Simulation summary

* wadsleyite (Mg2SiO4) (Imma), at 300 K: r²SCAN cubic anharmonicity of the forces at classical thermal amplitudes as a percentage of the harmonic term 14, four-phonon share of heat-carrying phonon scattering in per cent 3, coherences' conductivity κ$_C$ as a percentage of total lattice thermal conductivity 4
* MnZrSnO$_6$ (No. 102), temp. 300 K: r²SCAN+U cubic anharmonicity of the forces at classical thermal amplitudes as a percentage of the harmonic term 13, four-phonon share of heat-carrying phonon scattering in per cent 3, coherences' conductivity κ$_C$ as a percentage of total lattice thermal conductivity 3
* LaYO$_3$ (No. 11), temp. 300 K: r²SCAN cubic anharmonicity of the forces at classical thermal amplitudes as a percentage of the harmonic term 14, four-phonon share of heat-carrying phonon scattering in per cent 5, coherences' conductivity κ$_C$ as a percentage of total lattice thermal conductivity 4
* La$_2$MnGaO$_6$ (No. 14), temp. 300 K: r²SCAN+U cubic anharmonicity of the forces at classical thermal amplitudes as a percentage of the harmonic term 15, four-phonon share of heat-carrying phonon scattering in per cent 7, coherences' conductivity κ$_C$ as a percentage of total lattice thermal conductivity 14
* ZnInRhO$_4$ (No. 74), temp. 600 K: r²SCAN cubic anharmonicity of the forces at classical thermal amplitudes as a percentage of the harmonic term 23, four-phonon share of heat-carrying phonon scattering in per cent 10, coherences' conductivity κ$_C$ as a percentage of total lattice thermal conductivity 4
* MgTi$_2$O$_5$ (No. 63), temp. 300 K: r²SCAN cubic anharmonicity of the forces at classical thermal amplitudes as a percentage of the harmonic term 15, four-phonon share of heat-carrying phonon scattering in per cent 25, coherences' conductivity κ$_C$ as a percentage of total lattice thermal conductivity 13
* MnCr2Se2S2 (F-43m), at 600 K: r²SCAN cubic anharmonicity of the forces at classical thermal amplitudes as a percentage of the harmonic term 24, four-phonon share of heat-carrying phonon scattering in per cent 9, coherences' conductivity κ$_C$ as a percentage of total lattice thermal conductivity 4
* soluble anhydrite (CaSO$_4$) (No. 181), temp. 600 K: r²SCAN cubic anharmonicity of the forces at classical thermal amplitudes as a percentage of the harmonic term 19
* In3AlP4 (P-43m), at 600 K: r²SCAN cubic anharmonicity of the forces at classical thermal amplitudes as a percentage of the harmonic term 23, four-phonon share of heat-carrying phonon scattering in per cent 28, coherences' conductivity κ$_C$ as a percentage of total lattice thermal conductivity 1
* SrCdOS (P63mc), at 300 K: r²SCAN cubic anharmonicity of the forces at classical thermal amplitudes as a percentage of the harmonic term 23, four-phonon share of heat-carrying phonon scattering in per cent 10, coherences' conductivity κ$_C$ as a percentage of total lattice thermal conductivity 2
* monoclinic Ba$_2$CoSi$_2$O$_7$, temp. 300 K: r²SCAN+U cubic anharmonicity of the forces at classical thermal amplitudes as a percentage of the harmonic term 15, four-phonon share of heat-carrying phonon scattering in per cent 7, coherences' conductivity κ$_C$ as a percentage of total lattice thermal conductivity 11
* La$_5$Y$_3$O$_{12}$ (No. 24), temp. 300 K: r²SCAN cubic anharmonicity of the forces at classical thermal amplitudes as a percentage of the harmonic term 15, four-phonon share of heat-carrying phonon scattering in per cent 2, coherences' conductivity κ$_C$ as a percentage of total lattice thermal conductivity 10